Ba3Bi2N2Sr3 (P63/mmc, no. 194); G0W0 with the Wannier-Mott model (from r2SCAN) (remark: with the binding by the Wannier-Mott model); calculated optical gap by G0W0 and the Bethe-Salpeter equation 1.48 eV
radium oxide (Fm-3m, no. 225); G0W0 with the Bethe-Salpeter equation (from r2SCAN); calculated optical gap by G0W0 and the Bethe-Salpeter equation 3.24 eV; energy of the lowest direct exciton by G0W0 and the Bethe-Salpeter equation 3.24 eV; calculated binding energy of the exciton that the optical gap counts 0.33 eV